Simulation summary

Formula & Symmetry & Case & Method & Remark & Result \\
\hline
Na2MgSi5O12 & P2/c & missing O atom (VO), Wyckoff site 4g, x = 0.32, y = 0.02, z = 0.62 & DD-RSH-CAM & - & transition level above valence band (+2/0) 5.63 eV; transition level below conduction band (+2/0) 3.81 eV; transition level above valence band (0/-1) 7.93 eV; transition level below conduction band (0/-1) 1.51 eV; transition level above valence band (-1/-2) 8.49 eV; transition level below conduction band (-1/-2) 0.95 eV \\
thortveitite-type scandium disilicate & - & N substitutional on O (NO), Wyckoff site 4i, x = 0.39, y = 0, z = 0.72 & r²SCAN with HSE06 band edges & further charges may be stable & transition level above valence band (0/-1) 2.96 eV; transition level below conduction band (0/-1) 3.43 eV \\
KZn4P3 & R-3m & Al substitutional on Zn (AlZn), Wyckoff 6c, x = 0, y = 0, z = 0.41 & r²SCAN with HSE06 band edges & further charges may be stable & transition level above valence band (+1/0) 1.19 eV; transition level below conduction band (+1/0) 0.01 eV \\
ZnGaON & Pca21 & antisite Ga on the Zn sublattice (GaZn) & r²SCAN with HSE06 band edges & - & transition level above valence band (+1/0) 2.65 eV; transition level below conduction band (+1/0) 0.03 eV \\
ordered Zr0.5Ti0.5O2 & P2/c & native Ti interstitial (Ti_i) & hybrid DFT (HSE06) & further charges may be stable & transition level above valence band (+1/0) 4.09 eV; transition level below conduction band (+1/0) 0.65 eV \\
LiNbO3-type ZnSnO3 & R3c & interstitial Sn & DD-RSH-CAM & further charges may be stable & transition level above valence band (+1/0) 4.36 eV; transition level below conduction band (+1/0) 0.01 eV \\
ZnTe & F-43m & I on Te's site & r²SCAN+rVV10 with HSE06 band edges & further charges may be stable & transition level above valence band (+1/-1) 2.25 eV; transition level below conduction band (+1/-1) 0.07 eV \\
Mg2Ti3O8 & P63mc & N substitutional on O (NO), 2b site (1/3, 2/3, 0.79) & hybrid DFT (HSE06) & further charges may be stable & transition level above valence band (+3/-1) 1.79 eV; transition level below conduction band (+3/-1) 2.60 eV \\
Ag2Al2TeSe3 & C2 & Si on Al's site & DD-RSH-CAM & further charges may be stable & transition level above valence band (+1/-1) 2.29 eV; transition level below conduction band (+1/-1) 0.42 eV \\
HgP2 & P43212 & S substitutional on P (SP), Wyckoff position 8b at (0.02, 0.02, 0.63) & hybrid DFT (HSE06) & - & transition level above valence band (+1/-1) 1.41 eV; transition level below conduction band (+1/-1) 0.41 eV \\
tetragonal lanthanum niobate & - & missing Nb atom (VNb) & r²SCAN with HSE06 band edges & - & transition level above valence band (0/-1) 2.48 eV; transition level below conduction band (0/-1) 3.30 eV; transition level above valence band (-1/-2) 2.50 eV; transition level below conduction band (-1/-2) 3.28 eV \\
scandium niobate (ScNbO4) & Pnc2 & native Nb interstitial (Nb_i) & hybrid DFT (HSE06) & further charges may be stable & transition level above valence band (+1/0) 4.00 eV; transition level below conduction band (+1/0) 0.92 eV; transition level above valence band (0/-1) 4.46 eV; transition level below conduction band (0/-1) 0.46 eV \\
rhenium triiodide (ReI3) & P21/m & H in an interstitial position (H_i) & r²SCAN+rVV10 with HSE06 band edges & - & transition level above valence band (0/-1) 0.94 eV; transition level below conduction band (0/-1) 0.39 eV \\
iodosyl sulfate (SI2O6) & C2/c & Cu in an interstitial position (Cu_i) & hybrid DFT (HSE06) & further charges may be stable & transition level above valence band (+2/+1) 1.74 eV; transition level below conduction band (+2/+1) 1.34 eV \\
YSc3O6 & P21/m & Mg substitutional on Y (MgY) & DD-RSH-CAM & - & transition level above valence band (+1/0) 1.47 eV; transition level below conduction band (+1/0) 3.95 eV; transition level above valence band (0/-1) 1.49 eV; transition level below conduction band (0/-1) 3.93 eV \\
ordered HgGe0.5Si0.5As2 & I-4 & Al substitutional on Si (AlSi) & hybrid DFT (HSE06) & - & transition level above valence band (0/-1) 0.04 eV; transition level below conduction band (0/-1) 0.05 eV \\
1T-TiS2 & P-3m1 & Cl on S's site & hybrid DFT (HSE06) & - & transition level above valence band (+1/0) 0.62 eV; transition level below conduction band (+1/0) 0.00 eV \\
Li2In2SiSe6 & Cc & Al substitutional on Si (AlSi) & r²SCAN+rVV10 with HSE06 band edges & - & transition level above valence band (0/-1) 0.65 eV; transition level below conduction band (0/-1) 1.81 eV \\
hexagonal lanthana & P-3m1 & Ta substitutional on La (TaLa) & hybrid DFT (HSE06) & further charges may be stable & transition level above valence band (+2/0) 4.28 eV; transition level below conduction band (+2/0) 1.00 eV; transition level above valence band (0/-2) 4.71 eV; transition level below conduction band (0/-2) 0.57 eV; transition level above valence band (-2/-3) 4.76 eV; transition level below conduction band (-2/-3) 0.52 eV \\
PTO (PbTiO3) & C2/c & Ni substitutional on Ti (NiTi), atomic position 4e: 0, 0.7, 0.25 & r²SCAN with HSE06 band edges & further charges may be stable & transition level above valence band (0/-1) 1.56 eV; transition level below conduction band (0/-1) 2.29 eV; transition level above valence band (-1/-2) 1.74 eV; transition level below conduction band (-1/-2) 2.12 eV; transition level above valence band (-2/-4) 3.49 eV; transition level below conduction band (-2/-4) 0.36 eV \\
Sr2Zn2As3 & C2/m & missing As atom (VAs), Wyckoff site 4i, x = 0.43, y = 0, z = 0.38 & r²SCAN with HSE06 band edges & - & transition level above valence band (+1/0) 0.48 eV; transition level below conduction band (+1/0) 0.17 eV; transition level above valence band (0/-1) 0.54 eV; transition level below conduction band (0/-1) 0.12 eV \\
Ca3MgO4 & Cmmm & native O interstitial (O_i) & hybrid DFT (HSE06) & - & transition level above valence band (0/-2) 3.48 eV; transition level below conduction band (0/-2) 2.13 eV \\
Ruddlesden-Popper SrLa2Al2O7 & - & H in an interstitial position (H_i) & hybrid DFT (HSE06) & - & transition level above valence band (+1/-1) 3.03 eV; transition level below conduction band (+1/-1) 1.35 eV \\
Ba4Ga2O7 & P21/c & interstitial O & r²SCAN with HSE06 band edges & further charges may be stable & transition level above valence band (+1/0) 0.87 eV; transition level below conduction band (+1/0) 4.17 eV; transition level above valence band (0/-2) 2.00 eV; transition level below conduction band (0/-2) 3.05 eV \\
Na4CdU3N8 & R-3m & missing Na atom (VNa), atomic position 9e: 0.5, 0, 0 & r²SCAN with HSE06 band edges & - & transition level above valence band (+3/+2) 0.04 eV; transition level below conduction band (+3/+2) 2.24 eV \\
palladium(II) nitrate (Pd(NO3)2) & P21/c & Li in an interstitial position (Li_i) & hybrid DFT (HSE06) & further charges may be stable & transition level above valence band (+1/0) 1.57 eV; transition level below conduction band (+1/0) 1.97 eV \\
non-crystalline Ti33.33O66.67 & - & Ir substitutional on Ti (IrTi), site-averaged & hybrid DFT (HSE06) & this method failed its lab check; a learned potential made the glass & transition level above valence band (-2/-3) 3.56 eV; transition level below conduction band (-2/-3) 0.69 eV; transition level above valence band (-1/-3) 3.56 eV; transition level below conduction band (-1/-3) 0.68 eV \\
lanthanum oxysulfate (La2O2(SO4)) & C2/c & C substitutional on O (CO), Wyck. 8f, x/a = 0.09, y/b = 0.37, z/c = 0.79 & DD-RSH-CAM & further charges may be stable & transition level above valence band (+4/+2) 3.19 eV; transition level below conduction band (+4/+2) 5.36 eV; transition level above valence band (+2/-1) 4.31 eV; transition level below conduction band (+2/-1) 4.24 eV; transition level above valence band (-1/-2) 4.77 eV; transition level below conduction band (-1/-2) 3.78 eV \\
CsK2Sb & Fm-3m & Sm on K's site & r²SCAN+rVV10 with HSE06 band edges & further charges may be stable; 4f levels left out & transition level above valence band (+2/+1) 1.24 eV; transition level below conduction band (+2/+1) 0.53 eV \\
luzonite-type In3GaAs4 & P-43m & C on As's site & hybrid DFT (HSE06) & - & transition level above valence band (0/-1) 0.03 eV; transition level below conduction band (0/-1) 0.55 eV \\
cubic indium arsenide & F-43m & Ca substitutional on In (CaIn) & r²SCAN+rVV10 with HSE06 band edges & - & transition level above valence band (0/-1) 0.05 eV; transition level below conduction band (0/-1) 0.38 eV \\
InAlO3 & P63/mmc & Mg substitutional on Al (MgAl) & hybrid DFT (HSE06) & further charges may be stable & transition level above valence band (0/-1) 0.85 eV; transition level below conduction band (0/-1) 3.21 eV \\